Crystal  Space group  System  Method  Remark  Result
As2Te2S  R-3m  (0001) surface  HSE06, as a correction to r²SCAN+rVV10  -  surface ionisation energy by HSE06 4.62 eV; surface electron affinity by HSE06 3.78 eV
triclinic Ag₂Ba₂Te₅W  P1̄  -  r²SCAN  -  formation energy -0.9 eV/atom
orthorhombic NbO₄V  Cmm2  -  HSE  -  computed least direct gap 2.66 eV
monoclinic KBCl₄ (potassium tetrachloroborate)  P2₁/m  -  r²SCAN+rVV10  -  electrons per atom (filled shells, K 3p) 6.0; band centre from the valence band top (filled shells, K 3p) -11.32 eV; electrons per atom (filled shells, B 2p) 2.1; electrons per atom (filled shells, Cl 3p) 5.3; band centre from the valence band top (filled shells, Cl 3p) -1.60 eV
rhombohedral C₃HfLi₂N₆  R3̄c  -  r²SCANh, of the electrons alone, at long wavelengths  -  birefringence 0.681; refractive index 2.002
Ge4Te3S  P2/c  -  r²SCAN with spin–orbit coupling  The undoped crystal's own electrons and holes change the coefficient by 10 μV/K or more up to 10¹⁸ per cm³ at 600 K and up to 10¹⁹ at 900 K, and the second set's often at heavier doping and lower temperature too. Those values hang on the gap, and on giving electrons and holes the same relaxation time. r2SCAN usually makes a gap too narrow. HSE06 gives these bands a gap of 0.65 eV  undoped Seebeck coefficient (300 K) 173 μV/K; undoped Seebeck coefficient (600 K) 108 μV/K; undoped Seebeck coefficient (900 K) 83 μV/K
monoclinic N₆TiZr₅  C2/m  isolated Cu solute atom  r²SCAN  -  heat of solution of Cu 0.92 eV; heat of solution of Cu at saturation 0.92 eV; change of volume by one atom of Cu 2.2 Å³; excess of the heat at saturation over that from the element 0.00 eV
tetragonal Au₂InMg₃  P4/mmm  (110) face, film 9.4 angstroms in thickness  r²SCAN  -  density of states within about 0.2 eV of the Fermi level 0.351 states/eV per atom
rhombohedral ordered Ga₀.₂₅Al₁.₇₅O₃  R3̄  n-type conduction  r²SCAN with spin–orbit coupling  -  Seebeck coefficient at 300 K (doping 1e+18 per cm³) -383 μV/K; Seebeck coefficient at 300 K (doping 1e+19 per cm³) -194 μV/K; Seebeck coefficient at 300 K (doping 1e+20 per cm³) -59 μV/K
HfSiS(001) on top of CsH(100)  -  -  r²SCAN+rVV10  this method failed a lab check: work of separation  work of separation 0.269 J/m²
triclinic C₂₀H₂₆N₄  P1̄  -  r²SCAN+rVV10 shifted to the HSE06 gap  -  refractive index at long wavelengths 1.72; electronic permittivity 2.96; refractive index at 589 nm 1.75; birefringence at long wavelengths 0.192; birefringence at 589 nm 0.214; Abbe number 31
B20 nickel monosilicide  -  Pb atom occupying a Ni lattice site, Pb doping level: 25%  HSE  -  density of states within about 0.4 eV of the Fermi level 0.391 states/eV per atom
orthorhombic AgSbSr₂  Amm2  -  HSE  -  computed band gap 0.0 eV
orthorhombic ordered Mg₀.₂₅Cd₀.₇₅O  Cmmm  -  r²SCAN with spin–orbit coupling  The undoped crystal's own electrons and holes change the coefficient by 10 μV/K or more up to 10¹⁸ per cm³ at 600 K and up to 10¹⁹ at 900 K, and the second set's often at heavier doping and lower temperature too. Those values, of which some even have their sign reversed, hang on the gap, and on giving electrons and holes the same relaxation time. r2SCAN usually makes a gap too narrow. HSE06 gives these bands a gap of 1.33 eV  undoped Seebeck coefficient (300 K) -498 μV/K; undoped Seebeck coefficient (600 K) -207 μV/K; undoped Seebeck coefficient (900 K) -120 μV/K
tetragonal ordered Zr₀.₇₅Ti₀.₂₅O₂  I4̄2m  +0.8% (001) biaxial strain  GGA-PBEsol  doubtful  mean electron effective mass 2.64 m_e
Cu3O2(AsF6)  C2/m  -  r²SCAN+U+rVV10  -  quadrupole coupling size (O) 4.41 MHz; highest NQR line (O) 1.31 MHz
HfMoSi2C4  P3m1  -  SevenNet-0 (machine-learned potential)  -  lowest optical phonon at the zone centre (negative if imaginary) 52.43 cm⁻¹
orthorhombic Cu₂O (copper(I) oxide)  Imma  -  r²SCAN with spin–orbit coupling  The undoped crystal's own electrons and holes change the coefficient by 10 μV/K or more up to 10²⁰ per cm³ at 300 K, up to 10²¹ at 600 K and up to 10²¹ at 900 K, and the second set's often at heavier doping and lower temperature too. Those values, of which some even have their sign reversed, hang on the overlap, and on giving electrons and holes the same relaxation time. r2SCAN can close a real gap. HSE06 gives these bands a gap of 0.80 eV  undoped Seebeck coefficient with scattering by density of states (300 K) -33 μV/K; undoped Seebeck coefficient with scattering by density of states (600 K) -31 μV/K; undoped Seebeck coefficient with scattering by density of states (900 K) -30 μV/K
monoclinic Ba₂ClN₂  C2/c  -  PET-OMat-S (machine-learned potential)  -  lowest optical phonon at the zone centre (negative if imaginary) 63.98 cm⁻¹
Zr₉S₂(001) on top of CdZnTe₂(001) [zincblende (100)]  -  -  r²SCAN+rVV10  this method failed a lab check: work of separation  work of separation 2.46 J/m²
Na2PtSe2  Cmc21  -  r²SCAN  -  rms displacement along one axis at 298 K (Na) 0.157 Å; rms displacement along one axis at 298 K (Pt) 0.097 Å; rms displacement along one axis at 298 K (Se) 0.108 Å
tetragonal Hf₂Pt₃RuSi₄  P4̄m2  at a pressure of 15 GPa  HSE  -  computed band gap 0.0 eV
tetragonal Cu₂InPd₉  P4/mmm  -  r²SCAN  -  states at the Fermi level per eV per atom of its element (Pd 4d) 1.02; states at the Fermi level per eV per atom of its element (Cu 3d) 0.15; states at the Fermi level per eV per atom of its element (In 5s) 0.13; states at the Fermi level per eV per atom of its element (In 5p) 0.18
clinopyroxene CoGe₂O₆Sr  -  (010) face, terminated by 2 O, with Sr beneath, from the bulk band edges  r²SCAN+U  -  surface ionization energy 6.3 eV